Computed values

TbPdTl [P6̄2m, #189] by r2SCAN => reflectivity at 450 nm 45 %, reflectivity at 550 nm 54 %, reflectivity at 633 nm 51 %, reflectivity at 650 nm 50 %
TlCeNiF6 [P-31c] by r2SCAN+U => energy above the convex hull 134 meV/atom, volumetric mass density 5.07 g/cc